compound  symmetry  theory  result  measured
LaSbO2Cl2  Cm  DFT-HSE06  theoretical least direct gap 4.26 eV  -
BaSnH3  C2/m  DFT-HSE06  theoretical least direct gap 1.05 eV; density 4.37 g/cm³  -
HfONH  P-421m  DFT-HSE06  theoretical least direct gap 4.86 eV  -
Rb2AlTi2BO8  P3  DFT-HSE06  theoretical least direct gap 6.03 eV  -
SnSbBr  P3m1  DFT-HSE06  theoretical least direct gap 1.70 eV  -
Cu2MgSnS4  I-42m  DFT-HSE06  theoretical least direct gap 1.48 eV  band gap = 1.6 eV
MnCl3  C2/c  DFT-HSE06  theoretical least direct gap 0.60 eV  -
LiBeB2N3  C2  DFT-PBE  theoretical least direct gap 3.44 eV  -
molybdenite (MoS2)  P63/mmc  DFT-HSE06  theoretical least direct gap 2.12 eV  -
Na2LiF3  C2/m  DFT-HSE06  theoretical least direct gap 9.19 eV  -
MnF3  C2/m  r²SCANh  theoretical least direct gap 3.31 eV; density 3.92 g/cm³  MnF3 (triclinic, distorted rhombohedral, P-1): density = 3.66 g/cm³ (powder, X-ray diffraction)
LiZnAl3As4  P63mc  HSE06+D3  theoretical least direct gap 2.24 eV; density 4.16 g/cm³  -